Computed values

NbPtAuZn intermetallic (space group P4mm) by r²SCAN -> Im ε_inter at ħω = 0.5 eV 68, Im ε_inter at ħω = 0.75 eV 47, Im ε_inter at ħω = 1 eV 35, Im ε_inter at ħω = 1.25 eV 31, Im ε_inter at ħω = 1.5 eV 26, Im ε_inter at ħω = 2 eV 17
Tl4TeSe2 (space group Cmcm) by r2SCAN+rVV10 -> E_form -0.34 eV atom⁻¹